Computed values

Q: What does r2SCAN with HSE06 band edges give for the Au_{C} defect in C [#227]?
A: The lattice relaxation energy for electron capture by the +1 charge state is 0.19 eV, the average vibrational quantum for electron capture by a centre of charge +1 is 77 meV and the spectral width of the emission at room temperature (e⁻ capture, initial q = +1) is 0.30 eV.